First-principles data

Bi2ScO4Cl [P4/mmm] / HSE06 / calculated bandgap 2.7 eV
Hf2TiTe6 [C2/m] / MGGAC / calculated bandgap 0.0 eV
NiPt₂Ge [No. 69] / r2SCAN / cell volume per atom 14 Å^3/atom
MoTmO₄F [No. 12], Cl(O) center, crystallographic site 4i, (x, y, z) = (0.26, 0, 0.45) / r2SCAN with HSE06 band edges (remark: further charges may be stable) / no. of unpaired electrons for defect charge +1 0.00 / no. of unpaired electrons for defect charge 0 1
PbSeO4 [P21/c] / r2SCAN / hole effective mass at 13° from the c axis 1.4 m_0 / hole effective mass along b 4.8 m_0 / hole effective mass at 13° from the a* axis 11 m_0
La2ZnSi [P21/m], (010) surface, 4.1 Å film / r2SCAN / average nearest-neighbor distance 2.811 Å / distance between the top and bottom atomic planes of the slab 3.302 Å / minimum atomic pair distance r_min 2.539 Å
Ge2P2S6 [Pc] / r2SCAN+rVV10 and r2SCAN / stiffness coefficient c46 -1.5 GPa
AlB₄P₃As₂ [No. 160], at p = 1.5 GPa / PBEsol / lowest optical-branch frequency at the BZ center (negative for an imaginary mode) 81.64 cm-1